Calculated properties

crystal & symmetry & method & result \\
\hline
BaAgAu2Ga2 & P-3m1, No. 164 & r²SCAN & elastic constant (C11) 122 GPa; elastic constant (C12) 65.0 GPa; elastic constant (C13) 41.0 GPa; elastic constant (C33) 95.7 GPa; elastic constant (C44) 20.3 GPa; elastic constant (C14) 6.9 GPa \\
RbC3O3N7 & Pca21 & r²SCAN & elastic constant (C11) 29.4 GPa; elastic constant (C12) 10.3 GPa; elastic constant (C13) 12.0 GPa; elastic constant (C22) 22.8 GPa; elastic constant (C23) 12.6 GPa; elastic constant (C33) 22.7 GPa \\